crystal & space group & method & volume of the unit cell [Å³] & number of formula units Z \\
\hline
Ca4Au2BiP & P2/m & GGA-PBEsol & 191.5 & 1 \\